DFT results

Crystal & Symmetry & Method & Hyperbolic bandwidth [eV] & avg. Im ε_inter for λ from 800 to 2500 nm \\
\hline
hexagonal intermetallic BaCaAu4 & P6/mmm & r²SCAN & 0.00 & 15 \\